First-principles data

Task: estimate the r2SCAN meta-GGA result for Hf4FeGa (P4/mcc).
Answer: unit cell volume 229.5 Å³, number of atoms in the cell 12 and volume per atom 19.13 Å³

Task: estimate the DFT (PBEsol) result for RuCoSi2Sb2 (R3m).
Answer: unit cell volume (hexagonal axes) 308.3 Å³ and number of formula units Z 3